We ran DFT-r2SCAN on K2Na2VMo3O12 [P4mm] and found that its magnetic moment is 0.00 μB per formula unit. When Ra5Cu2As2F6 [R-3m] is calculated with DFT-PBEsol, the magnetic moment is 0.00 μB per formula unit. We ran r²SCAN+rVV10 on Fe1 N5 Ni1 Th3 [C2/m, #12] (remark: the magnetic order is undecided) and found that its magnetic moment is 3.04 μB per formula unit. When Fe4 Ga3 Zn1 [R3̄m, #166] is calculated with DFT-PBEsol (remark: another spin order may be lower), the magnetic moment is 4.03 μB per formula unit. When Mg2MnWN4 [Pmn21] is calculated with DFT-HSE06, the magnetic moment is 0.00 μB per formula unit. When Ba1 Bi2 Ga6 Rh8 [Immm, #71] is calculated with DFT-r2SCAN, the magnetic moment is 0.00 μB per formula unit. When LiZrIrSn [F-43m] is calculated with DFT-PBE, the magnetic moment is 0.00 μB per formula unit. When Se1 Si3 [Cmcm, #63] is calculated with r²SCANh, the magnetic moment is 0.00 μB per formula unit. We ran DFT-r2SCAN on Cr5 Mg1 S8 [F4̄3m, #216] (remark: another spin order may be lower) and found that its magnetic moment is 16.00 μB per formula unit. When Ca2 Li10 Se4 Te3 [P3̄m1, #164] is calculated with r²SCAN+rVV10, the magnetic moment is 0.00 μB per formula unit. We ran DFT-r2SCAN on Cu1 Mn1 O2 [P1̄, #2] and found that its magnetic moment is 0.00 μB per formula unit. We ran DFT-r2SCAN on O6 Sc2 W1 [P2₁2₁2₁, #19] and found that its magnetic moment is 0.00 μB per formula unit. We ran DFT-PBEsol on FeBC [P63mc] (remark: another spin order may be lower) and found that its magnetic moment is 2.72 μB per formula unit. When Co2InAg3Au4 [Amm2] is calculated with mTASK (remark: not the ground state), the magnetic moment is 4.46 μB per formula unit. When O4 Rh1 Ru1 [P2₁/c, #14] is calculated with DFT-r2SCAN, the magnetic moment is 0.00 μB per formula unit. When Ir1 Ni1 Sn1 Ti1 [I4̄m2, #119] is calculated with DFT-HSE06 (remark: another spin order may be lower), the magnetic moment is 1.0 μB per formula unit. When Ni4BeBH2 [I422] is calculated with DFT-r2SCAN, the magnetic moment is 0.00 μB per formula unit. We ran DFT-r2SCAN on Li1 Ni2 Tb2 [P4/mbm, #127] (remark: 4f moments left out) and found that its magnetic moment is 0.00 μB per formula unit. We ran DFT-r2SCAN on Zn2SiO4-III [Pnma] and found that its magnetic moment is 0.00 μB per formula unit. When F6 K1 Pu1 Rb2 [P2₁/c, #14] is calculated with r²SCAN+U, the magnetic moment is 5.0 μB per formula unit. We ran DFT-r2SCAN on Ba5 Pt3 [C2/m, #12] and found that its magnetic moment is 0.00 μB per formula unit. We ran r²SCAN+rVV10 on Be1 Cd1 Te4 Zn2 [P4̄2m, #111] and found that its magnetic moment is 0.00 μB per formula unit. We ran DFT-r2SCAN on N3 Si2 Y1 [Ima2, #46] and found that its magnetic moment is 0.00 μB per formula unit. When Ba2MoN2 [P21212] is calculated with DFT-r2SCAN (remark: the magnetic order is undecided), the magnetic moment is 0.11 μB per formula unit. We ran r²SCAN+rVV10 on Au1 Bi1 Na2 [P4₁2₁2, #92] and found that its magnetic moment is 0.00 μB per formula unit. We ran r²SCAN+D4 on GaSiSe [R-3m] and found that its magnetic moment is 0.00 μB per formula unit. We ran DFT-r2SCAN on Gd2 Ge1 O8 W1 [I4̄, #82] and found that its magnetic moment is 0.00 μB per formula unit. When B4 Co1 F2 O6 [P3̄, #147] is calculated with r²SCAN+U+rVV10 (remark: the magnetic order is undecided), the magnetic moment is 3.00 μB per formula unit. We ran r²SCAN+rVV10 on Bi1 F1 S2 Sr1 [P4/nmm, #129] and found that its magnetic moment is 0.00 μB per formula unit. When Ba1 Ge1 Li1 Ni1 [P2₁/m, #11] is calculated with DFT-PBE, the magnetic moment is 0.00 μB per formula unit. We ran DFT-r2SCAN on O12 Ru2 Y5 [C2/m, #12] and found that its magnetic moment is 0.00 μB per formula unit. We ran DFT-r2SCAN on Li1 Mn1 Np1 S4 [C2/c, #15] and found that its magnetic moment is 7.0 μB per formula unit.